Calculations on triclinic MnPO3F·2H2O (P-1) with r2SCAN+U+rVV10 yield an average Bader charge of Mn of 1.63 e, an average Bader charge of H of 0.63 e, an average Bader charge of P of 3.88 e, an average Bader charge of O of -1.44 e and an average Bader charge of F of -0.85 e.
Calculations on tetragonal Hf5Fe4Ag (P4/mmm) with r2SCAN yield an average Bader charge of Hf of 1.26 e, an average Bader charge of Fe of -1.32 e and an average Bader charge of Ag of -1.06 e.
Calculations on triclinic VWO4 (P-1) with r2SCAN+U yield an average Bader charge of V of 1.99 e, an average Bader charge of W of 2.89 e and an average Bader charge of O of -1.22 e.
With r2SCAN+rVV10, we obtain for monoclinic SnO2Se2Cl8 (C2/c) an average Bader charge of Sn of 2.28 e, an average Bader charge of O of -1.07 e, an average Bader charge of Se of 1.64 e and an average Bader charge of Cl of -0.43 e.
With r2SCAN+U, we obtain for monoclinic CoMnSc2O6 (P21/c) an average Bader charge of Co of 1.41 e, an average Bader charge of Mn of 1.99 e, an average Bader charge of Sc of 2.11 e and an average Bader charge of O of -1.27 e.
With r2SCAN, we obtain for orthorhombic LiCl·H2O (Cmcm) an average Bader charge of Li of 0.91 e, an average Bader charge of O of -1.30 e, an average Bader charge of H of 0.61 e and an average Bader charge of Cl of -0.84 e.
Calculations on K2NaAlF6 (Fm-3m) with r2SCAN yield an average Bader charge of K of 0.90 e, an average Bader charge of Na of 0.90 e, an average Bader charge of Al of 2.63 e and an average Bader charge of F of -0.89 e.
With r2SCAN, we obtain for monoclinic Hf2Nb4C3As3 (C2/c) an average Bader charge of Hf of 1.83 e, an average Bader charge of Nb of 1.49 e, an average Bader charge of C of -1.97 e and an average Bader charge of As of -1.23 e.
With r2SCAN+rVV10, we obtain for monoclinic NiMnFeSe3 (P21/m) an average Bader charge of Ni of 0.24 e, an average Bader charge of Mn of 1.03 e, an average Bader charge of Fe of 0.74 e and an average Bader charge of Se of -0.67 e.
With r2SCAN, we obtain for K3NbO3S (P21/m) an average Bader charge of K of 0.85 e, an average Bader charge of Nb of 2.46 e, an average Bader charge of O of -1.24 e and an average Bader charge of S of -1.29 e.
Calculations on Ta2Cr3Cu (P63/mmc) with r2SCAN yield an average Bader charge of Ta of 0.70 e, an average Bader charge of Cr of -0.17 e and an average Bader charge of Cu of -0.88 e.
Calculations on monoclinic Ba2Nd2Co4O11 (P2/m) with r2SCAN+U yield an average Bader charge of Ba of 1.57 e, an average Bader charge of Nd of 2.23 e, an average Bader charge of Co of 1.55 e and an average Bader charge of O of -1.26 e.
With r2SCAN, we obtain for hexagonal BaIr3Ga2 (P6/mmm) an average Bader charge of Ba of 1.28 e, an average Bader charge of Ir of -0.81 e and an average Bader charge of Ga of 0.57 e.
Calculations on LaY2Pt4 (Immm) with r2SCAN yield an average Bader charge of La of 1.71 e, an average Bader charge of Y of 1.77 e and an average Bader charge of Pt of -1.31 e.
Calculations on Ba2MgZn (Fm-3m) with r2SCAN yield an average Bader charge of Ba of 0.96 e, an average Bader charge of Mg of -0.77 e and an average Bader charge of Zn of -1.14 e.
Calculations on tetragonal Bi2ZnO6 (P42/mnm) with r2SCAN yield an average Bader charge of Bi of 2.63 e, an average Bader charge of Zn of 1.45 e and an average Bader charge of O of -1.12 e.
Calculations on trigonal SrZrRuO6 (P-31c) with r2SCAN yield an average Bader charge of Sr of 1.70 e, an average Bader charge of Zr of 2.65 e, an average Bader charge of Ru of 2.27 e and an average Bader charge of O of -1.10 e.
Calculations on tetragonal Cs2CdI2Cl2 (I4/mmm) with r2SCAN+rVV10 yield an average Bader charge of Cs of 0.84 e, an average Bader charge of Cd of 1.09 e, an average Bader charge of I of -0.64 e and an average Bader charge of Cl of -0.74 e.
Calculations on Pb4LuSb3O13 (R3m) with r2SCAN yield an average Bader charge of Pb of 1.39 e, an average Bader charge of Lu of 2.24 e, an average Bader charge of Sb of 3.09 e and an average Bader charge of O of -1.31 e.
With r2SCAN, we obtain for cubic Mn2Rh6B (Fm-3m) an average Bader charge of Mn of 0.95 e, an average Bader charge of Rh of -0.36 e and an average Bader charge of B of 0.25 e.
Calculations on Sc3Zn7Al2 (R-3m) with r2SCAN yield an average Bader charge of Sc of 1.45 e, an average Bader charge of Zn of -0.75 e and an average Bader charge of Al of 0.46 e.
With r2SCAN, we obtain for tetragonal CuGa3Cr8Se16 (P-4m2) an average Bader charge of Cu of 0.48 e, an average Bader charge of Ga of 1.02 e, an average Bader charge of Cr of 1.25 e and an average Bader charge of Se of -0.84 e.
Calculations on orthorhombic Be2Te7Cl6 (Pnnm) with r2SCAN+rVV10 yield an average Bader charge of Be of 1.72 e, an average Bader charge of Te of 0.22 e and an average Bader charge of Cl of -0.83 e.
Calculations on orthorhombic C4H5N2SCl (Cmcm) with r2SCAN+rVV10 yield an average Bader charge of C of 0.45 e, an average Bader charge of H of 0.31 e, an average Bader charge of N of -1.34 e, an average Bader charge of S of 0.10 e and an average Bader charge of Cl of -0.76 e.